Simulation summary

With r2SCAN, we obtain for Hf2RuTc [Fm-3m, no. 225] an abs. cross section per particle volume (small sphere in water, 400–700 nm) of 8.1 μm²/μm³ and an abs. cross section per particle volume (small sphere in water, 700–1350 nm) of 8.4 μm²/μm³. With r2SCAN, we obtain for C3NNb4 [P2/c, no. 13] an abs. cross section per particle volume (small sphere in water, 400–700 nm) of 23 μm²/μm³ and an abs. cross section per particle volume (small sphere in water, 700–1350 nm) of 3.1 μm²/μm³.